triclinic CeNiPaS4 (P-1) was studied in r2SCAN meta-GGA, where its net magnetic moment μ equals 0.14 μB per atom.
tetragonal Ni14SnTi (P4/mmm) was studied in r2SCAN meta-GGA, where its Ti spin moment magnitude (with SOC) equals 0.21 μ_B and its spin contribution to the total magnetic moment with SOC equals 6.80 μB per formula unit.
Within r2SCAN meta-GGA, Sr2Pt2Sn (Immm) is found to have a plasma energy ħω_p of 4.11 eV, a √⟨v_F²⟩ of 5.59 ×10⁵ m/s, a ρ0 × λ of 18.7 ×10⁻¹⁶ Ω m², a ħω_p,min of 1.38 eV, a plasma frequency along the direction where it is highest of 6.34 eV and a ρ0λ along the best axis of 9.02 ×10⁻¹⁶ Ω m².
The Fe_{Ga} defect in β-Ga2O3 (C2/m) (4i site at (0.34, 0, 0.19)) was studied in r2SCAN with HSE06 band edges, where its spectral width of the emission at room temperature (e⁻ capture, initial q = +2) equals 0.53 eV.
a-Mg0.54Al0.36Si0.1O1.28 was studied in a learned potential, where its ρ_mass equals 2.865 g cm⁻³, its atomic number density equals 85.279 atoms/nm³ and its average coordination number of the cations equals 4.540.
Within r2SCAN+rVV10 with HSE06 band edges, the H_{i} defect in monoclinic BaP3 (C2/m) (under the most favorable growth conditions for the defect) is found to have an E_form (EF at midgap) of 0.99 eV.
Within r2SCAN meta-GGA, Ba2Bi2O5 (P21/c) is found to have a ΔEf of -2.09 eV/atom.
monoclinic HfSSe2 (P2_1/m) was studied in r2SCAN meta-GGA, where its mass per unit volume equals 6.62 g cm⁻³, its energy relative to the most stable decomposition products equals 3 meV/atom and its cohesion energy equals 4.87 eV/atom.
tetragonal Ba2F2MgTe2 (P-4m2) was studied in HLE17, where its computed band gap Eg equals 3.01 eV.
orthorhombic Al3O7Ta (C222_1) was studied in r2SCAN meta-GGA, where its lowest zone-centre optic mode frequency (negative when imaginary) equals -271.7 cm-1, its ⟨ε∞⟩ equals 3.977 and its long-wavelength index of refraction (isotropic average) equals 1.994.
The Pd_{Y} defect in a-O0.6Y0.4 was studied in HSE06 hybrid DFT (remark: this method missed its lab check; a learned potential made the glass; often inside a band), where its trap level σ over sites (vertical transition -2 → -3, energies from Ev) equals 0.58 eV.
SrCr2SnO6 (R3) was studied in r2SCAN+U and HSE06, where its frequency of the strongest IR mode equals 451 cm-1, its intensity of the strongest IR band equals 2516 km/mol, its summed IR intensity ΣI_IR equals 8183 km/mol and its largest ωLO among the polar modes equals 729 cm-1.